Calculated properties

We ran PBEsol on Pt₈Mn₅Fe₃ (Amm2, #38) (remark: not the ground state) and found that its unit cell volume (32 atoms) is 446.8 Å³.
We ran PET-OMat-S (machine-learned potential) on Co₄GdMg (F4̄3m, #216) (remark: not the ground state) and found that its conventional cell volume (24 atoms) is 346.9 Å³.
When ZrNBr (Pmmn) is calculated with HSE06+D3, the unit cell volume (Z = 2) is 124.0 Å³ and the volume per atom is 20.67 Å³.
We ran r2SCAN on MnZnGe₂N₄ (P2₁, #4) and found that its conventional cell volume is 186.1 Å³, its number of atoms in the cell is 16 and its volume per atom is 11.63 Å³.
We ran PET-OMAD-S (machine-learned potential) on HgPbSe₂ (P3m1, #156) and found that its cell volume is 116.0 Å³ and its number of atoms in the cell is 4.
When NiCoGe (P3m1, #156) is calculated with PBEsol, the unit cell volume (6 atoms) is 67.43 Å³ and the volume per atom is 11.24 Å³.
When SrZrF6 (Fm-3m) is calculated with PET-MAD-S 1.6 (machine-learned potential), the unit cell volume is 696.4 Å³ and the number of atoms in the cell is 32.
When FeF₆ (R3̄, #148) is calculated with r2SCAN+U, the cell volume (hexagonal axes) is 276.6 Å³ and the number of formula units Z is 3.
When YZr2Te3 (P63/mmc) is calculated with r2SCAN+rVV10, the volume of the conventional unit cell (Z = 4) is 613.4 Å³.
When Cs2Pd(SeO3)2 (C2/m) is calculated with r2SCAN, the cell volume V is 477.2 Å³ and the number of atoms in the cell is 22.
We ran r2SCAN+D4 on β-BiI and found that its unit cell volume (Z = 8) is 663.2 Å³.
We ran LDA on RhW₂ (Fd3̄m, #227) and found that its volume of the unit cell is 374.1 Å³ and its number of atoms in the cell is 24.
We ran r2SCAN on GaKGe (P6₃/mmc, #194) and found that its cell volume V (6 atoms) is 167.3 Å³.
When SrSeO₄ (I4₁/a, #88) is calculated with r2SCAN, the cell volume is 334.1 Å³, the number of atoms in the cell is 24 and the volume per atom is 13.92 Å³.
When hcp Re (P63/mmc) is calculated with WC, the volume of the unit cell (2 atoms) is 29.29 Å³.
We ran PBE on Hf₅ZrN₆ (C2/m, #12) and found that its cell volume (24 atoms) is 281.7 Å³.